Within r2SCAN+D4, arsenic(III) oxide (P212121, orthorhombic) is found to have a conventional cell volume (Z = 4) of 342.4 Å³.
Y4SeS2 (R-3m, rhombohedral) was studied in HSE, where its conventional cell volume (hexagonal axes) equals 503.6 Å³ and its number of formula units Z equals 3.
Within r²SCAN, CrB2 (R-3m) is found to have a conventional cell volume (hexagonal axes) of 139.8 Å³ and a number of atoms in the cell of 18.
Within r²SCAN, orthorhombic iron ditelluride is found to have a conventional cell volume of 127.0 Å³ and a number of formula units Z of 2.
Zr4Pt4SiGe3 (Pm, monoclinic) was studied in r²SCAN, where its conventional cell volume equals 203.3 Å³ and its number of formula units Z equals 1.
Within PET-OMat-S (machine-learned potential), Ti2AgAl3 (Cmmm) is found to have a conventional cell volume (Z = 2) of 195.7 Å³.
Within optB88-vdW, Cs4AgAuPAs (Cm) is found to have a conventional cell volume of 566.4 Å³ and a number of atoms in the cell of 16.
Within GFN1-xTB (tight binding), C5Si3 (P3m1, trigonal) (remark: doubtful: it relaxed to a cell whose proportions differ from the given one's by over 8%) is found to have a conventional cell volume (Z = 1) of 80.64 Å³.
InAgBr2 (R3m) was studied in PET-OMat-S (machine-learned potential), where its conventional cell volume (hexagonal axes, Z = 3) equals 464.1 Å³.
RhZn7 (Fm-3m, cubic) was studied in r²SCAN, where its conventional cell volume (32 atoms) equals 438.4 Å³ and its volume per atom equals 13.70 Å³.
CaMn3V4O12 (C2/m, monoclinic) was studied in r2SCAN+U, where its conventional cell volume (40 atoms) equals 406.0 Å³.
K2ClBr (P4/mmm, tetragonal) was studied in TPSS, where its conventional cell volume equals 143.4 Å³ and its number of formula units Z equals 1.